DFT results

Task: estimate the GGA-PBEsol result for ScGaAl2N4 (Cmmm).
Answer: volume of the conventional unit cell 149.6 Å³, number of atoms in the cell 16 and volume per atom 9.353 Å³

Task: estimate the r2SCAN+rVV10 result for ordered In0.5Al1.5Ru (P4/mmm, tetragonal).
Answer: volume of the conventional unit cell 89.80 Å³ and number of atoms in the cell 6